Computed values

* Ti3GeO8 (space group Immm): G0W0@r²SCAN calculated excess of the least direct gap over the band gap by G0W0, before the exciton 0.00 eV